Calculated properties

## CaPtAu3 [No. 63]
r²SCAN results
Ca 3d contribution to N(E_F) in states per eV per Ca atom: 0.16
Pt 5d contribution to N(E_F) in states per eV per Pt atom: 0.44
Au 5d contribution to N(E_F) in states per eV per Au atom: 0.093

## KScS2 [No. 166], N dopant on a S site, 12.5% N
HSE06 results
computed largest energy gap near the Fermi level: 2.774 eV
computed energy of the lowest unoccupied state relative to the highest occupied state: 0.000 eV

## Cr3N2 [I4/mmm]
r²SCAN results
resistivity × MFP, worst axis: 141 ×10⁻¹⁶ Ω m²
current spin polarization: -49 %

## Ga3AlO6 [R-3]
r²SCAN results
frequency of the strongest Raman-active phonon: 624 1/cm
area fraction of the most intense Raman line in per cent: 24
Raman efficiency dS/dΩ of the most intense line: 13 ×10⁻⁹ per cm per sr
Raman efficiency (total): 53 ×10⁻⁹ per cm per sr
average electronic dielectric constant: 3.75

## CrHfN [No. 129]
r²SCAN results
formation energy from the elements: -1.21 eV per atom

## Mg2IrGa6 [No. 164]
r²SCAN results
Ga NQCC (absolute value): 23.8 MHz
highest nuclear quadrupole resonance frequency of gallium: 12.6 MHz

## Sc6MnAl2 [No. 189]
r²SCAN results
hyperbolic window width: 0.00 eV
interband ε_2 averaged over 800–2500 nm: 33

## Sr3Cu2Zn9 [Immm]
r²SCAN results
reflectivity at 450 nm: 57 %
reflectivity at 550 nm: 64 %
reflectivity at 633 nm: 66 %
reflectivity at 650 nm: 65 %

## Nb2Si2O8(SO4) [No. 9]
r²SCAN results
effective electron mass at 19° to the c direction: 5.1 m_0
electron effective mass at 19° from the normal to the bc plane: 6.5 m_0
b-axis electron effective mass: 8.2 m_0

## CdAl3Sb4 [No. 121], start: r²SCAN
G0W0 from r2SCAN results
τ_e at 2 eV (G₀W₀): 24.8 fs
λ_IMFP of electrons at an energy of 2 eV (G0W0): 11.4 nm
G0W0 quasiparticle lifetime of holes 2 eV below the Fermi level: 2.1 fs
inelastic mean free path (IMFP) of 2 eV holes from G₀W₀: 1.0 nm
λ_IMFP of electrons at an energy of 5 eV (G0W0): 1.4 nm

## Rb2PtAs2S6 [No. 147]
r2SCAN+rVV10 results
electric field gradient (EFG) V_zz at rubidium nuclei: -2.10 ×10²¹ V/m²
asymmetry parameter η of the Rb EFG tensor: 0.00
Rb NQCC (absolute value): 6.78 MHz
highest nuclear quadrupole resonance frequency of rubidium: 3.39 MHz
electric field gradient (EFG) V_zz at arsenic nuclei: -19.5 ×10²¹ V/m²
asymmetry parameter η of the As EFG tensor: 0.00

## V4Mn3Ru [No. 47]
r²SCAN results
V–Mn nearest-neighbor distance: 2.58 Å
V–Ru nearest-neighbor distance: 2.59 Å

## HfZrMo [No. 107]
r²SCAN results
lattice parameter a: 3.391 Å
c-axis lattice parameter: 10.47 Å
calculated density: 10.08 g/cm³
avg. NN distance r_NN: 2.847 Å
shortest nearest-neighbor distance: 2.837 Å

## LaCoN3 [No. 2]
r²SCAN results
Co NQCC (absolute value): 47.5 MHz
highest nuclear quadrupole resonance frequency of cobalt: 9.23 MHz

## Sc2Se2Te [No. 71]
PET-OMat-S (machine-learned potential) results
K_0: 44 GPa

## HgAlSe [No. 187]
r²SCAN results
lattice parameter a: 3.721 Å
c-axis lattice parameter: 14.07 Å
calculated density: 6.034 g/cm³
avg. NN distance r_NN: 2.684 Å

## Eu3Ni13B2 [No. 191]
r²SCAN results
d(log moment)/d(log volume): 0.38
bulk modulus under hydrostatic loading: 145 GPa

## amorphous titanium hafnium tantalum oxide (Ti0.49Hf0.28Ta0.23O2.115)
r2SCAN+rVV10 results
remark: a learned potential made the glass
electronic dielectric constant: 4.87
static relative permittivity: 22.9

## MgRuO4 [No. 14]
r²SCAN results
Ru 4d contribution to N(E_F) in states per eV per Ru atom: 0.26
O 2p contribution to N(E_F) in states per eV per O atom: 0.11

## SrPd9Ga2 [I41/amd]
r²SCAN results
Drude plasma frequency: 3.86 eV
Fermi velocity v_F (rms): 4.74 ×10⁵ m/s
ρ·λ: 17.0 ×10⁻¹⁶ Ω m²
ħω_p,min: 3.51 eV
largest principal plasma frequency: 4.02 eV
resistivity scaling figure of merit ρλ for the best axis: 16.0 ×10⁻¹⁶ Ω m²

## Nb3B4 [Immm], (011) surface, ending in half a plane of Nb over Nb and B
r²SCAN results
vacuum work function: 3.74 eV
expt.: Nb3B4 (Immm): work function 3.89 eV (298 K)

## TlCaBiCl6 [P-31c]
r2SCAN+rVV10 results
E_hull: 33 meV atom⁻¹
crystal binding energy relative to isolated atoms: 3.41 eV per atom
calculated density: 3.85 g/cm³
formation energy per atom including spin-orbit coupling: -1.674 eV per atom

## ZrTiGe [No. 189]
PBEsol+DMFT results
largest long-lived d-shell local moment in the paramagnetic state: 0.124 Bohr magnetons
maximum instantaneous local moment of a d shell: 1.637 Bohr magnetons
m*/m_band: 1.118

## silicon carbide (SiC) [No. 61], carriers: both
HSE06 with spin-orbit coupling where it matters, averaged at 300 K, over all directions results
direction-averaged hole mass from HSE06: 0.84 m_0
expt.: SiC (6H, P63mc): hole mass 1 m_e (single overall value)

## Cs2ScAlTe4 [No. 5], +1% biaxial strain in the (001) plane
PBEsol results
average volume per atom: 41.6 A^3/atom

## half-Heusler TaCoSn, Ti dopant on a Ta site, 1 in 8
PET-OMat-S+D3(BJ) (machine-learned potential) results
substitution energy: -0.57 eV

## WMo2S2Se4 [No. 156]
rev-vdW-DF2 results
electron effective mass: 0.43 m_0

## DyCoC2 [No. 38]
r²SCAN results
electrical resistivity at 300 K: 55.0 micro-ohm cm

## Sc4RhGa12 [Im-3m]
r²SCAN results
stiffness coefficient c11: 175 GPa
stiffness coefficient c12: 57.4 GPa
stiffness coefficient c44: 51.0 GPa

## C4H14Al2N2O10P2 [P21/c]
r2SCAN+rVV10 results
highest lattice vibrational frequency: 3800 1/cm
first moment of the normalized phonon density of states: 1076 1/cm
Debye temperature from the mean phonon frequency: 2064 K
largest gap in the phonon spectrum: 1037 1/cm
E_ZPE: 200.1 meV atom⁻¹
c_v at 298 K: 0.931 J/(g K)

## Sr2O(CN2) [No. 166], Si dopant on a N site, in the growth that favours it most
r2SCAN with HSE06 band edges results
formation energy E_f of the defect with charge 0 for a Fermi level at the top of the valence band: 4.77 eV
formation energy E_f of the defect with charge -1 for a Fermi level at the top of the valence band: 7.38 eV

## PdInGa5 [No. 123]
r²SCAN results
In NQCC (absolute value): 126 MHz
highest nuclear quadrupole resonance frequency of indium: 21.0 MHz